Calculated properties

r²SCAN run on monoclinic CuRhTi (C2/c, #15) finished: distance between the nearest titanium and rhodium atoms = 2.51 angstrom, smallest copper–copper separation d_min = 2.52 angstrom
r²SCAN run on Rb3RhF6 (C2/m) finished: distance between the nearest rhodium and fluorine atoms = 1.99 angstrom, distance between the nearest rubidium and fluorine atoms = 2.66 angstrom
r2SCAN+rVV10 run on orthorhombic Sr₂Cs₃Br₄Cl₃ (Imm2, #44) finished: distance between the nearest strontium and chlorine atoms = 2.80 angstrom, distance between the nearest strontium and bromine atoms = 2.95 angstrom, distance between the nearest cesium and bromine atoms = 3.52 angstrom, distance between the nearest cesium and chlorine atoms = 3.81 angstrom
r²SCAN run on trigonal Tc₂CdBa₃O₉ (P3̄m1, #164) finished: distance between the nearest technetium and oxygen atoms = 1.91 angstrom, distance between the nearest cadmium and oxygen atoms = 2.24 angstrom, distance between the nearest barium and oxygen atoms = 2.87 angstrom
r²SCAN run on SnIrTe (P21/c) finished: distance between the nearest tin and iridium atoms = 2.61 angstrom, distance between the nearest iridium and tellurium atoms = 2.69 angstrom
r²SCAN run on tetragonal Hf₂Tb₂O₅S₂ (I4/mmm, #139) finished: distance between the nearest hafnium and oxygen atoms = 1.94 angstrom, distance between the nearest terbium and oxygen atoms = 2.49 angstrom, distance between the nearest terbium and sulfur atoms = 2.86 angstrom
r²SCAN run on BaIr2P2 (I4/mmm) finished: distance between the nearest iridium and phosphorus atoms = 2.36 angstrom, distance between the nearest barium and phosphorus atoms = 3.39 angstrom
r2SCAN+rVV10 run on Rb3CeSc3Se8 (R-3m) finished: distance between the nearest scandium and selenium atoms = 2.73 angstrom, distance between the nearest cerium and selenium atoms = 2.84 angstrom, distance between the nearest rubidium and selenium atoms = 3.40 angstrom
r²SCAN run on orthorhombic ZrPbF₆ (Cmme, #67) finished: distance between the nearest zirconium and fluorine atoms = 2.04 angstrom, distance between the nearest lead and fluorine atoms = 2.45 angstrom
r2SCAN+rVV10 run on C24H26Cl2CoN4O16 (P-1) finished: distance between the nearest hydrogen and oxygen atoms = 0.97 angstrom, distance between the nearest hydrogen and carbon atoms = 1.08 angstrom, distance between the nearest nitrogen and oxygen atoms = 1.30 angstrom, distance between the nearest nitrogen and carbon atoms = 1.33 angstrom, distance between the nearest carbon and oxygen atoms = 1.34 angstrom, smallest carbon–carbon separation d_min = 1.37 angstrom
r2SCAN+rVV10 run on KHF (C2/m) finished: smallest hydrogen–hydrogen separation d_min = 0.75 angstrom, distance between the nearest hydrogen and fluorine atoms = 2.31 angstrom, distance between the nearest potassium and fluorine atoms = 2.59 angstrom
r2SCAN+rVV10 run on monoclinic CdHgAgCl₅ (C2/c, #15) finished: distance between the nearest mercury and chlorine atoms = 2.40 angstrom, distance between the nearest silver and chlorine atoms = 2.46 angstrom, distance between the nearest cadmium and chlorine atoms = 2.53 angstrom
r2SCAN+rVV10 run on monoclinic RaNaPS₄ (P2₁/m, #11) finished: distance between the nearest phosphorus and sulfur atoms = 2.02 angstrom, distance between the nearest sodium and sulfur atoms = 2.91 angstrom, distance between the nearest radium and sulfur atoms = 3.25 angstrom
r2SCAN+U run on triclinic PuBe₂TlF₈ (P1̄, #2) finished: distance between the nearest beryllium and fluorine atoms = 1.49 angstrom, distance between the nearest plutonium and fluorine atoms = 2.29 angstrom, distance between the nearest thallium and fluorine atoms = 2.89 angstrom
r²SCAN run on tetragonal NiCaGe₃ (I4mm, #107) finished: distance between the nearest nickel and germanium atoms = 2.30 angstrom, distance between the nearest calcium and germanium atoms = 3.12 angstrom
r²SCAN run on orthorhombic AlZn₅La₆ (Cmmm, #65) finished: distance between the nearest lanthanum and zinc atoms = 3.23 angstrom, distance between the nearest lanthanum and aluminum atoms = 3.26 angstrom
r2SCAN+rVV10 run on rhombohedral Pb₂CaI₆ (R3̄m, #166) finished: distance between the nearest calcium and iodine atoms = 3.14 angstrom, distance between the nearest lead and iodine atoms = 3.23 angstrom
r2SCAN+rVV10 run on monoclinic PuLaNI₂Br (C2/m, #12) finished: distance between the nearest plutonium and nitrogen atoms = 2.26 angstrom, distance between the nearest lanthanum and nitrogen atoms = 2.49 angstrom, distance between the nearest plutonium and bromine atoms = 2.98 angstrom, distance between the nearest plutonium and iodine atoms = 3.19 angstrom, distance between the nearest lanthanum and iodine atoms = 3.26 angstrom
r²SCAN run on triclinic Pr₅C₂Cl₉ (P1̄, #2) finished: smallest carbon–carbon separation d_min = 1.44 angstrom, distance between the nearest praseodymium and carbon atoms = 2.33 angstrom, distance between the nearest praseodymium and chlorine atoms = 2.84 angstrom
r²SCAN run on Sr2RhIrO8 (P-1) finished: distance between the nearest iridium and oxygen atoms = 1.79 angstrom, distance between the nearest rhodium and oxygen atoms = 1.87 angstrom, distance between the nearest strontium and oxygen atoms = 2.47 angstrom
r2SCAN+rVV10 run on orthorhombic BeCdTe₂ (Pmc2₁, #26) finished: distance between the nearest beryllium and tellurium atoms = 2.44 angstrom, distance between the nearest cadmium and tellurium atoms = 2.80 angstrom
r²SCAN run on TaRh2Au (P4/mmm) finished: distance between the nearest rhodium and gold atoms = 2.75 angstrom, distance between the nearest tantalum and rhodium atoms = 2.75 angstrom
r²SCAN run on orthorhombic CuSi (Pnma, #62) finished: smallest silicon–silicon separation d_min = 2.38 angstrom, distance between the nearest copper and silicon atoms = 2.40 angstrom
r²SCAN run on ScAgZnIn (F-43m) finished: distance between the nearest silver and indium atoms = 2.89 angstrom, distance between the nearest scandium and silver atoms = 2.89 angstrom, distance between the nearest zinc and indium atoms = 2.89 angstrom